Simulation summary

PET-MAD-S 1.6 (machine-learned potential) run on AlB3N4 in P-43m finished: average volume per atom = 7.0 Å³/atom
PET-OMAD-S (machine-learned potential) run on ordered Sc0.5Ga0.5N in Cm finished: average volume per atom = 12.3 Å³/atom